Simulation summary

According to r2SCAN+D3(BJ)-ATM, LaYCu₂Si₂ in No. 164 has a D(E) averaged from about 0.2 eV below to about 0.2 eV above E_F of 0.320 states/eV per atom.

According to DFT-HSE06, an erbium substitutional on copper in Cu3PSe2S2 in Pmn2_1 (2a position with (x, y, z) = (0, 0.17, 0)) (remark: further charges may be stable; 4f levels left out) has a (+2/+1) defect level above the top of the valence band of 0.74 eV, a (+2/+1) defect level below the bottom of the conduction band of 0.83 eV, a (+1/0) defect level above the top of the valence band of 0.77 eV and a (+1/0) defect level below the bottom of the conduction band of 0.80 eV.